HfPd8Al2 (Immm) | GGA-PBEsol | volume of the unit cell (22 atoms): 333.2 Å³ | volume per atom: 15.15 Å³
Ta5Si (Cmmm) | rev-vdW-DF2 | volume of the unit cell: 206.5 Å³ | number of atoms in the cell: 12 | volume per atom: 17.21 Å³
BaCdAsF (P4/nmm) | GGA-PBEsol | volume of the unit cell (Z = 2): 180.4 Å³
Nb2Ru (P4/mmm) | N12 | volume of the unit cell (6 atoms): 97.46 Å³ | volume per atom: 16.24 Å³
ordered In0.25Ga0.25Al0.5Sb0.5As0.5 (Cm) | GGA-PBEsol | volume of the unit cell (16 atoms): 431.2 Å³
RbBiCo2O6 (R-3) | r²SCAN | volume of the unit cell (hexagonal axes, 30 atoms): 471.0 Å³
GaBiSe2Te (P3m1) | rev-vdW-DF2 | volume of the unit cell (Z = 1): 135.8 Å³ | volume per atom: 27.16 Å³
ZrNi5 (C2/m) | GAM | volume of the unit cell (12 atoms): 151.3 Å³
Li3Mg5 (Im-3m) | GGA-PBEsol | volume of the unit cell: 329.7 Å³ | number of atoms in the cell: 16 | volume per atom: 20.61 Å³
ordered KBr0.75Cl0.25 (Im-3m) | PET-OMat-S (machine-learned potential) | volume of the unit cell (16 atoms): 510.2 Å³ | volume per atom: 31.89 Å³
Sc4LiCu (Cmmm) | r²SCAN | volume of the unit cell: 246.8 Å³ | number of formula units Z: 2 | volume per atom: 20.57 Å³
CuZn(SO4)2 (C2/m) | r²SCAN | volume of the unit cell: 266.6 Å³ | number of atoms in the cell: 24
LiAsO2 (P4mm) | rev-vdW-DF2 | volume of the unit cell (4 atoms): 48.80 Å³
Bi2Si2O7 (C2/m) | r²SCAN | volume of the unit cell (Z = 2): 305.3 Å³ | volume per atom: 13.88 Å³
Sc2InGaS6 (P-3m1) | AM05 | volume of the unit cell: 222.6 Å³ | number of formula units Z: 1
MgSiO3 (C2/m) | rigid-ion Morse (force field) | volume of the unit cell (20 atoms): 203.1 Å³
KMgBi (P4/nmm) | r²SCAN | volume of the unit cell: 201.4 Å³ | number of atoms in the cell: 6 | volume per atom: 33.57 Å³
SrRuRhZn3 (P6/mmm) | r²SCAN | volume of the unit cell: 212.3 Å³ | number of formula units Z: 2
Ti (Fm-3m) | GGA-PBEsol | volume of the unit cell: 66.76 Å³ | number of atoms in the cell: 4 | volume per atom: 16.69 Å³
CoPtNi6Si8 (Pm) | r²SCAN | volume of the unit cell: 196.0 Å³ | number of atoms in the cell: 16
Pd2Ge (I4/mmm) | vdW-DF-cx | volume of the unit cell (Z = 2): 99.74 Å³
ordered Hf0.5Ti0.5Si2 (C2/m) | SG4 | volume of the unit cell (12 atoms): 177.4 Å³ | volume per atom: 14.78 Å³
Fe3Sn (Fm-3m) | GGA-PBEsol | volume of the unit cell: 206.8 Å³ | number of formula units Z: 4
SrNiF5 (P42/mmc) | r2SCAN+U | volume of the unit cell (14 atoms): 219.4 Å³